Simulation summary

| formula | method | remark | result |
|---|---|---|---|
| InP0.5As0.5/AlSb0.625P0.375 interface, pseudomorphic on InP(001) | HSE06 with spin–orbit coupling | - | conduction band offset of AlSb0.625P0.375 with respect to InP0.5As0.5 0.704 eV; valence band offset of InP0.5As0.5 with respect to AlSb0.625P0.375 -0.155 eV; calculated bandgap of InP0.5As0.5 0.834 eV; calculated bandgap of AlSb0.625P0.375 1.38 eV |
| KTaO3/PbTi0.5Sn0.5O3 interface, pseudomorphic on PbTi0.5Sn0.5O3(001) | a dielectric-dependent hybrid with spin–orbit coupling | this method failed a lab check: barrier for electrons | conduction band offset of PbTi0.5Sn0.5O3 with respect to KTaO3 0.418 eV |